First-principles data

Cd1 Mg3 S1 Te3 (R3m) was studied in PBEsol+D3(BJ), where its unit cell volume (hexagonal axes) equals 721.0 Å³ and its number of formula units Z equals 3. Within MACE-MPA-0 (machine-learned potential), Cs1 H1 O1 (Cmc2₁) is found to have a unit cell volume (Z = 4) of 244.1 Å³. Within PBEsol, As1 In2 Li1 S2 (I4̄m2) is found to have a unit cell volume (12 atoms) of 290.3 Å³. Be1 Cd2 Se3 (P3m1) was studied in LDA, where its unit cell volume (12 atoms) equals 279.5 Å³ and its volume per atom equals 23.29 Å³. C3 Hf5 O2 Zr1 (P1) was studied in HSE06, where its unit cell volume equals 145.8 Å³, its number of atoms in the cell equals 11 and its volume per atom equals 13.25 Å³. Within r²SCAN+D3(BJ), HgAt2 (Cmc21) is found to have a unit cell volume of 510.2 Å³, a number of formula units Z of 4 and a volume per atom of 42.52 Å³. Within SevenNet-l3i5 (machine-learned potential), SnTiO4 (Pmn21) is found to have a unit cell volume of 139.9 Å³ and a number of atoms in the cell of 12. Within PBEsol, Ge1 Mg2 O2 S2 (Cm) is found to have a unit cell volume (28 atoms) of 423.6 Å³. Within rVV10, Heusler Pd₂HfAl (Fm3̄m) is found to have a unit cell volume (16 atoms) of 269.9 Å³ and a volume per atom of 16.87 Å³. Within r2SCAN, Al1 Ni1 Tm1 (P6̄2m) is found to have a unit cell volume (Z = 3) of 155.4 Å³. Within r²SCAN+U, Ni1 O4 Os1 (Cmmm) is found to have a unit cell volume (Z = 2) of 125.8 Å³. Within HSE06, Sr2VMoO6 (Fm-3m) is found to have a unit cell volume (Z = 4) of 484.8 Å³.